Computed values

At the r²SCAN level, TiZrN2 (space group P4/mmm) shows a volume of the conventional unit cell of 43.69 Å³ and a number of atoms in the cell of 4. According to r²SCAN, FeCo4 (space group R-3m) has a conventional cell volume (hexagonal axes, Z = 3) of 165.5 Å³. According to r²SCAN, Al2NbO5 (space group P63/mmc) has a unit cell volume of 185.3 Å³ and a number of atoms in the cell of 16. At the r²SCAN level, Ti4Sn2BN (space group P-3m1) shows a volume of the unit cell (Z = 1) of 121.4 Å³. According to PBEsol, CeZrNi4 (space group F-43m) has a volume of the conventional unit cell of 339.1 Å³ and a number of formula units Z of 4. At the PBEsol level, antifluorite sodium selenide shows a volume of the unit cell (12 atoms) of 310.4 Å³. According to r²SCAN, cubic tungsten(VI) oxide has a unit cell volume of 54.65 Å³ and a number of atoms in the cell of 4. At the MACE-MPA-0 (machine-learned potential) level, CdNa (space group Pmmn) (remark: doubtful: it relaxed to a cell whose proportions differ from the given one's by over 8%) shows a cell volume of 106.1 Å³, a number of atoms in the cell of 4 and a volume per atom of 26.51 Å³. According to r2SCAN+rVV10, bismuth antimonate (space group P21/c) has a unit cell volume of 337.4 Å³, a number of atoms in the cell of 24 and a volume per atom of 14.06 Å³. At the rMS-RPBEl level, Ga6Ir2CeLa (space group Amm2) shows a unit cell volume of 387.1 Å³ and a number of formula units Z of 2. According to PBEsol, Cu4AuCa (space group F-43m) has a unit cell volume (24 atoms) of 348.1 Å³ and a volume per atom of 14.50 Å³. According to GFN1-xTB (tight binding), Al5PAs4 (space group R3m) has a unit cell volume (hexagonal axes, 30 atoms) of 647.6 Å³.